According to hybrid DFT (HSE06), a (110) film of RhNiCuGa (about 8 Å thick, with Ag for the outermost Cu) has a calculated bandgap of 0.0 eV.
At the DFT (r2SCAN) level, SrTe$_3$Tl$_4$ (0 0 1) [I4/mcm] shows a surface energy per unit area of 0.2 J m⁻².